DFT results

## ZnMnSe2O8 (space group I-4m2, #119)
r2SCAN+U results
ρ: 4.75 g/cc

## Nb2N3 (space group Pnma, #62)
r2SCAN results
ρ: 7.57 g/cc
decomposition energy ΔEd (compound minus competing phases): 13 meV atom⁻¹
cohesive energy (E_coh): 6.57 eV/atom
total DOS at the Fermi energy: 0.24 per eV per atom

## ReWAgCaO8 (space group P2/c, #13)
r2SCAN results
ρ: 6.68 g/cc
decomposition energy ΔEd (compound minus competing phases): 8 meV atom⁻¹
cohesive energy (E_coh): 5.74 eV/atom

## RuVHf4 (space group P4/mmm, #123)
r2SCAN results
remark: not the ground state
ρ: 12.52 g/cc
mean nearest-neighbour (NN) spacing: 2.842 Å
a-axis lattice constant: 3.291 Å
cell parameter along the c axis: 10.61 Å
mean Hf-site bond distance (CN = 14): 3.132 Å

## amorphous Nb39Si37Ge24 oxide
r2SCAN+rVV10 results
remark: a learned potential made the glass; the cells have voids
mass density: 3.24 g/cc

## PbCu2Se2Te (space group Imm2, #44)
r2SCAN results
ρ: 6.605 g/cc
mean nearest-neighbour (NN) spacing: 2.481 Å
a-axis lattice constant: 4.145 Å
b: 12.72 Å
cell parameter along the c axis: 5.909 Å
mean Pb-site bond distance (CN = 4): 2.869 Å

## ZrHf3N4 (space group R-3m, #166)
r2SCAN results
ρ: 12.11 g/cc
decomposition energy ΔEd (compound minus competing phases): 43 meV atom⁻¹
cohesive energy (E_coh): 7.39 eV/atom
total DOS at the Fermi energy: 0.29 per eV per atom

## a-FeZrSiB (atomic ratio Fe:Zr:Si:B = 62:10:20:8)
r2SCAN results
remark: a learned potential made the glass
mass density: 6.707 g/cc
formation energy: -0.124 eV/atom

## MoScO3 (space group R3c, #161)
r2SCAN+U results
ρ: 5.27 g/cc
decomposition energy ΔEd (compound minus competing phases): 28 meV atom⁻¹

## Sr3Ba3Sb2N2 (space group P6_3/mmc, #194)
r2SCAN results
ρ: 5.15 g/cc
decomposition energy ΔEd (compound minus competing phases): 13 meV atom⁻¹
cohesive energy (E_coh): 3.71 eV/atom

## a-ZrNiCu (atomic ratio Zr:Ni:Cu = 62:21:17)
r2SCAN results
remark: a learned potential made the glass
mass density: 7.18 g/cc

## Sn4(CO3)Cl6·H2O (space group P2_1/m, #11)
r2SCAN+rVV10 results
ρ: 3.93 g/cc
decomposition energy ΔEd (compound minus competing phases): 72 meV atom⁻¹
cohesive energy (E_coh): 3.93 eV/atom

## AlAgPd2 (space group P4/mmm, #123)
r2SCAN results
ρ: 9.59 g/cc
decomposition energy ΔEd (compound minus competing phases): 2 meV atom⁻¹
cohesive energy (E_coh): 4.29 eV/atom
total DOS at the Fermi energy: 0.28 per eV per atom

## Mn3Nb5 (space group Im-3m, #229)
r2SCAN results
ρ: 8.63 g/cc
cohesive energy (E_coh): 5.14 eV/atom
total DOS at the Fermi energy: 0.51 per eV per atom

## amorphous Si59Al30Zr11 oxynitride with 34% N
r2SCAN+rVV10 results
remark: a learned potential made the glass
mass density: 3.17 g/cc

## Si3As2S3 (space group Cmc2_1, #36)
r2SCAN+rVV10 results
ρ: 3.17 g/cc
decomposition energy ΔEd (compound minus competing phases): 60 meV atom⁻¹
cohesive energy (E_coh): 4.14 eV/atom

## non-crystalline Ti18.2Bi13.9Si3.6O64.3
r2SCAN+rVV10 results
remark: a learned potential made the glass
mass density: 5.929 g/cc
Young modulus: 76.617 GPa
mean cationic coordination number ⟨CN⟩: 5.372
average nearest-neighbor bond length: 2.066 Å
formation energy: -2.588 eV/atom

## La2RbSe3 (space group P6_3/mmc, #194)
r2SCAN results
ρ: 5.17 g/cc
decomposition energy ΔEd (compound minus competing phases): 20 meV atom⁻¹
cohesive energy (E_coh): 4.83 eV/atom
total DOS at the Fermi energy: 0.32 per eV per atom

## GaOs4Mn (space group P-3m1, #164)
r2SCAN results
ρ: 17.42 g/cc
cohesive energy (E_coh): 6.33 eV/atom
total DOS at the Fermi energy: 0.90 per eV per atom

## PdTe3 (space group R-3m, #166)
vdW-DF3-opt2 results
ρ: 7.78 g/cc
decomposition energy ΔEd (compound minus competing phases): 46 meV atom⁻¹
total DOS at the Fermi energy: 0.60 per eV per atom

## AlSc2FeO6 (space group P-6m2, #187)
r2SCAN+U results
ρ: 4.12 g/cc
decomposition energy ΔEd (compound minus competing phases): 33 meV atom⁻¹

## NiSb2O4 (space group P42/mbc)
r2SCAN+U results
ρ: 5.75 g/cc
decomposition energy ΔEd (compound minus competing phases): -28 meV atom⁻¹

## FeW (space group Cmmm, #65)
PBEsol results
ρ: 15.43 g/cc
mean nearest-neighbour (NN) spacing: 2.572 Å
a-axis lattice constant: 3.611 Å
b: 11.71 Å
cell parameter along the c axis: 3.661 Å
mean W-site bond distance (CN = 12): 2.635 Å

## IrBiSe (space group Pmn2_1, #31)
r2SCAN+rVV10 results
ρ: 12.13 g/cc
cohesive energy (E_coh): 4.57 eV/atom
total DOS at the Fermi energy: 0.064 per eV per atom
experiment: IrBiSe (pyrite type, P213): density 12.82 g/cm³ (298 K, ordered, X-ray density)

## PbPdY (space group P-62m, #189)
r2SCAN results
ρ: 9.84 g/cc
decomposition energy ΔEd (compound minus competing phases): -65 meV atom⁻¹
cohesive energy (E_coh): 4.49 eV/atom
total DOS at the Fermi energy: 0.31 per eV per atom

## IrAsSe (space group P2_13, #198)
r2SCAN results
ρ: 10.80 g/cc
decomposition energy ΔEd (compound minus competing phases): 8 meV atom⁻¹
cohesive energy (E_coh): 4.77 eV/atom
experiment: IrAsSe (pyrite-type derivative): density 10.97 g/cm³ (298 K, X-ray density)

## UBiTe (space group P4/nmm)
PBEsol results
ρ: 11.30 g/cc
mean nearest-neighbour (NN) spacing: 3.115 Å
a-axis lattice constant: 4.347 Å
cell parameter along the c axis: 8.932 Å
mean nearest-neighbour (NN) distance of bismuth for a coordination number of 8: 3.214 Å
experiment: a = 4.434, c = 9.157 Å (ZrSiS type)

## Bi3RhCa3 (space group Immm, #71)
r2SCAN results
ρ: 6.94 g/cc
decomposition energy ΔEd (compound minus competing phases): 27 meV atom⁻¹
cohesive energy (E_coh): 3.46 eV/atom
total DOS at the Fermi energy: 0.14 per eV per atom

## Nb2InB3 (space group Cmcm)
r2SCAN results
ρ: 7.28 g/cc
cohesive energy (E_coh): 6.23 eV/atom
total DOS at the Fermi energy: 0.31 per eV per atom

## PdK2S (space group P6_3/mmc, #194)
r2SCAN results
ρ: 3.21 g/cc
cohesive energy (E_coh): 2.94 eV/atom

## MgHg7SSe7 (space group P3m1)
r2SCAN results
ρ: 7.275 g/cc
mean nearest-neighbour (NN) spacing: 2.638 Å
a-axis lattice constant: 4.331 Å
mean Hg-site bond distance (CN = 4): 2.661 Å

## non-crystalline Ta15.4Ti15.4O69.2
r2SCAN+rVV10 results
remark: a learned potential made the glass
mass density: 6.184 g/cc
Young modulus: 102.956 GPa
mean cationic coordination number ⟨CN⟩: 5.667
average nearest-neighbor bond length: 1.950 Å
formation energy: -3.142 eV/atom